- Ba3AlWN5 (space group P21/c): r²SCAN unit-cell volume (40 atoms) 729.6 Å³
- scheelite-type yttrium orthovanadate: r²SCAN cell volume V 283.2 Å³, number of formula units Z 4
- W$_{3}$Te$_{4}$ (space group P6$_{3}$/m, no. 176): HSE unit cell volume (14 atoms) 333.0 Å³
- Ta7NbAu4 (space group I4mm): PET-OMat-S (machine-learned potential) cell volume V (24 atoms) 430.7 Å³
- Ga4SbP3As2 (space group Cm): GFN1-xTB (tight binding) unit-cell volume (20 atoms) 476.2 Å³
- Mg2TeO5 (space group Cmcm): HSE unit-cell volume (32 atoms) 388.5 Å³
- ScAgCdAl (space group F$\bar{4}$3m, no. 216): PET-OMat-S (machine-learned potential) volume of the conventional unit cell 307.9 Å³, number of atoms in the cell 16
- antifluorite dimagnesium carbide: DFT-LDA unit-cell volume 154.6 Å³, number of formula units Z 4